DFT results

Task: estimate the DFT (r2SCAN) result for Sr8Co3N8 (space group C2/m, no. 12).
Answer: bulk modulus 61 GPa

Q: What does DFT (r2SCAN) give for PbAl2S4 (space group Cccm, no. 66)?
A: The bulk modulus is 40 GPa.

Task: estimate the DFT (r2SCAN) result for VRuRh (space group P63/mmc, no. 194).
Answer: elastic constant (C11) 460 GPa, elastic constant (C12) 242 GPa, elastic constant (C13) 155 GPa, elastic constant (C33) 480 GPa and elastic constant (C44) 94.0 GPa

Q: What does r²SCAN+rVV10 give for hexagonal tantalum disilicide (0001) grown on trigonal hafnium disulfide (0001) (remark: this method failed a lab check: work of separation)?
A: The work of separation is 0.76 J/m².

Q: What does r²SCAN+rVV10 give for Ba3YSe4 (space group Cmmm, no. 65)?
A: The states at the Fermi level is 0.26 per eV per atom.

Task: estimate the DFT (r2SCAN) result for CaCu6Al6 (space group Immm, no. 71).
Answer: electrons per atom (filled shells, Cu 3d) 9.7, band centre from the Fermi level (filled shells, Cu 3d) -3.68 eV, electrons per atom (filled shells, Al 3p) 2.5 and band centre from the Fermi level (filled shells, Al 3p) -3.67 eV

Q: What does r²SCAN+rVV10 give for fcc lead(111) grown on tetragonal praseodymium oxytelluride (101)?
A: The shortest distance across is 3.04 Å and the interface dipole is 1.60 eV.

Q: What does r²SCAN+rVV10 give for Cu3TeS (space group P21/m, no. 11)?
A: The colour CIELAB (L*) is 52, the colour CIELAB (a*) is 0.00, the colour CIELAB (b*) is -16 and the colour CIELAB (C*) is 16.

Task: estimate the PET-OMat-S (machine-learned potential) result for Mn2NiPt9 (space group P-3m1, no. 164) (+2.4% biaxial strain in the (0001) plane, other dimensions held).
Answer: lowest optical phonon at the zone centre (negative if imaginary) 63.39 cm⁻¹

Task: estimate the DFT (r2SCAN) result for Cu3V(PO4)4 (space group Pm, no. 6).
Answer: mean Bader basin volume (Cu) 8.8 Å³, mean Bader basin volume (V) 6.7 Å³, mean Bader basin volume (P) 2.8 Å³ and mean Bader basin volume (O) 13.9 Å³

Q: What does r²SCAN+U give for V2O2F3 (space group P-1, no. 2)?
A: The log moment slope with log volume is 0.17 and the hydrostatic bulk modulus is 113 GPa.

Task: estimate the DFT (r2SCAN) result for ZnHfNbC (space group P2/m, no. 10).
Answer: formation energy -0.55 eV per atom

Task: estimate the DFT (r2SCAN) result for ordered Hf0.5Ti0.5Si (space group Pmc21, no. 26).
Answer: unscreened plasma energy of free electrons 2.61 eV, least unscreened plasma energy over polarisations 2.55 eV, lowest plasmon 18.82 eV, sunlight absorbed by an opaque piece 46 %, daylight through a 10 nm film 28 % and width of hyperbolic range 0.00 eV

Task: estimate the r²SCAN+rVV10 result for BaAu2InSe4 (space group I222, no. 23).
Answer: interband ε2 (3 eV) 8.1 and interband ε2 (5 eV) 6.2

Q: What does DFT-PBEsol give for Sn2SSeTe2 (space group C2) (remark: without LO-TO splitting)?
A: The highest zone-center phonon frequency is 303 cm⁻¹.

Q: What does DFT (r2SCAN) give for Mg5PtAg4 (space group P4/mmm, no. 123)?
A: The states at Fermi level with spin-orbit coupling is 0.30 per eV per atom.